Simulation summary

According to r2SCAN, TiTa5W4 in P4/mmm has a unit cell volume of 169.7 Å³ and a number of atoms in the cell of 10.
At the PBEsol level, SnPbTe2 in #123 shows a unit cell volume (Z = 1) of 128.8 Å³.
At the LDA level, LaH2F in #191 shows a unit cell volume of 66.81 Å³ and a number of atoms in the cell of 4.
According to HSE03, ZrTiV3Pt in #160 has a unit cell volume (hexagonal axes, Z = 3) of 281.3 Å³.